Simulation summary

| Crystal | Symmetry | Case | Theory | Result |
|---|---|---|---|---|
| In2SiS3 | P-1 | (100) surface, ending in In over S | r2SCAN+rVV10 | calculated gap at face 1.38 eV |
| cubic CuBr (110) on top of tetragonal BAsO4 (100) | - | - | r2SCAN+rVV10 with HSE06 band edges | valence offset (film less substrate) 5.53 eV; conduction offset (film less substrate) 0.97 eV |